{"compound": "PbGe2SSeTe", "space_group": "I4mm", "system": "on the lattice of Sn2PbSSeTe", "method": "r2SCAN", "min. optical phonon freq. at Γ (imag. as negative) [cm^-1]": -123.2}
{"compound": "RbLi₂TeI", "space_group": "I4mm", "method": "r2SCAN+rVV10", "d_NN(Li–Te) [Å]": 2.70, "d_NN(Li–I) [Å]": 2.89, "d_NN(Rb–Te) [Å]": 3.77}
{"compound": "La₈N₅", "space_group": "C2/m", "method": "r2SCAN", "magnetic moment per atom [μB per atom]": 0.00}
{"compound": "WCo₃", "space_group": "P6̄m2", "method": "PBEsol", "current-weighted electron mean free path at 300 K [nm]": 3.6, "absolute spin polarisation of the current [%]": 0.0}
{"compound": "zinc-blende ZnS", "space_group": "F4̄3m", "system": "Si_{S} defect", "method": "r2SCAN with HSE06 band edges", "zero-phonon line energy E_ZPL for capture of a hole by the defect with charge -1 [eV]": 1.76, "reorganization energy for hole capture by the q = -1 defect [eV]": 0.40, "average vibrational quantum for hole capture by a center of charge -1 [meV]": 25, "lower limit on the Huang–Rhys factor for hole capture by a center of charge -1": 16.2, "classical nonradiative hole-trapping barrier (defect charge -1 before capture) [eV]": 1.16, "emission peak energy for radiative hole capture in charge state -1 [eV]": 1.36}
{"compound": "Cd3ZnTe4", "space_group": "I-42m", "system": "Te on Cd's site, site 4d at 0 0.5 0.25", "method": "r2SCAN+rVV10 with HSE06 band edges", "E_ZPL (electron capture, initial charge +1) [eV]": 1.23, "structural relaxation energy after a defect of charge +1 captures an electron [eV]": 0.43, "mean phonon energy ħω for electron capture at q = +1 [meV]": 14, "Huang–Rhys factor S (lower bound, electron capture, q = +1)": 30.2, "classical barrier for nonradiative electron capture in the +1 charge state [eV]": 0.38, "PL band maximum ħω_max for radiative capture of a CBM electron in charge state +1 [eV]": 0.81}
{"compound": "Au5Ge2Sb2", "space_group": "C2/m", "system": "121Sb Mössbauer spectrum", "method": "r2SCAN", "Sb isomer shift relative to InSb [mm/s]": -1.81, "Mössbauer quadrupole coupling of antimony [mm/s]": -3.82, "principal EFG component V_zz at the Sb site [×10²¹ V/m²]": 8.71, "EFG asymmetry parameter η at the Sb site": 0.48}
{"compound": "C₇H₄N₂O₂", "space_group": "P2₁2₁2₁", "method": "r2SCAN+rVV10", "mean Bader atomic volume of carbon [Å³]": 11.4, "mean Bader atomic volume of hydrogen [Å³]": 5.7, "mean Bader atomic volume of oxygen [Å³]": 15.4, "mean Bader atomic volume of nitrogen [Å³]": 11.9}
{"compound": "Am₂TiO₄", "space_group": "I4/mmm", "method": "r2SCAN+U", "size of the spin moment per americium atom with spin-orbit interaction included [μ_B]": 5.72, "size of the spin moment per titanium atom with spin-orbit interaction included [μ_B]": 0.38, "total m_s (with SOC) [μB per formula unit]": 13.67}
{"compound": "VO (vanadium monoxide)", "space_group": "Pmmn", "system": "calculated at 300 K", "method": "r2SCAN+U", "50% thermal conductivity accumulation frequency [cm^-1]": 135, "90% thermal conductivity accumulation frequency [cm^-1]": 237}
{"compound": "MgTaZn₂", "space_group": "P4/mmm", "method": "r2SCAN", "reflectance at a wavelength of 450 nm [%]": 56, "reflectance at a wavelength of 550 nm [%]": 49, "reflectance at a wavelength of 633 nm [%]": 50, "reflectance at a wavelength of 650 nm [%]": 51}
{"compound": "SrPt₆B₂", "space_group": "P6/mmm", "method": "mBEEF", "remark": "doubtful: it includes the strain energy of another functional's geometry", "enthalpy of formation [eV per atom]": -0.61}
{"compound": "CoIrSi₄", "space_group": "I4₁/amd", "method": "PBEsol", "ρ [g cm⁻³]": 7.30, "energy relative to competing phases [meV atom⁻¹]": 39, "N(E_F) [per eV per atom]": 0.34}
{"compound": "BaSn₄(PO₄)₆", "space_group": "R3̄", "method": "r2SCAN", "principal EFG component V_zz at the Ba site [×10²¹ V/m²]": -21.9, "EFG asymmetry parameter η at the Ba site": 0.00, "Ba NQCC (absolute value) [MHz]": 125, "highest NQR transition frequency for Ba [MHz]": 62.6, "principal EFG component V_zz at the P site [×10²¹ V/m²]": -1.33, "EFG asymmetry parameter η at the P site": 0.38}
{"compound": "CuAu-ordered GaSb₀.₅As₀.₅", "method": "HSE06", "calculated smallest valence-to-conduction band separation at the same k-point [eV]": 0.66, "bandgap calculated with spin–orbit coupling (SOC) [eV]": 0.46, "measured": "GaSb0.5As0.5 (alloy, F-43m): band gap = 0.81 eV"}
{"compound": "Ga₄GeS₄", "space_group": "Pa3̄", "method": "r2SCAN", "modulus of rigidity (G) [GPa]": 33, "Young modulus [GPa]": 80}
{"compound": "In₄AlSb₄As", "space_group": "Imm2", "method": "PBEsol", "remark": "without LO-TO splitting", "top zone-centre optical mode [cm^-1]": 302}
{"compound": "Y₃CoAl₃Sn₂", "space_group": "P6̄2m", "method": "PBEsol", "incompressibility [GPa]": 85}
{"compound": "ordered Ge₀.₁₂₅Si₀.₈₇₅", "space_group": "P4̄3m", "method": "phonons at Γ and the response to a field (r2SCAN+rVV10)", "static dielectric constant used in AMSET": 12.0}
{"compound": "SrCa6Pd3O12", "space_group": "P2/c", "system": "(11-1) surface", "method": "r2SCAN", "VBM depth below vacuum [eV]": 3.87}
{"compound": "Y₂Cu₃ZnGe₄", "space_group": "P4̄m2", "method": "r2SCAN", "Y 4d projected DOS at the Fermi level (states/eV per Y atom)": 0.37, "Cu 3d projected DOS at the Fermi level (states/eV per Cu atom)": 0.093, "Zn 3d projected DOS at the Fermi level (states/eV per Zn atom)": 0.010, "Ge 4s projected DOS at the Fermi level (states/eV per Ge atom)": 0.040, "Ge 4p projected DOS at the Fermi level (states/eV per Ge atom)": 0.22}
{"compound": "Pt₇Ni", "space_group": "Fm3̄m", "system": "in the ferromagnetic phase", "method": "r2SCAN", "remark": "doubtful: it includes the strain energy of another functional's geometry", "enthalpy of formation [eV per atom]": -0.04}
{"compound": "In2Al4Se3S3", "space_group": "Cm", "method": "rVV10", "m_e* [m_0]": 0.31}
{"compound": "BaMn3O6", "space_group": "C2/m", "method": "r2SCAN", "remark": "the magnetic order is undecided", "highest magnetic moment on any atom [μ_B]": 3.17, "spontaneous magnetization [T]": 0.39, "magnitude of the spin polarisation of the Fermi-level density of states [%]": 34, "energy change from FM to the most stable non-FM ordering [meV per magnetic atom]": -21}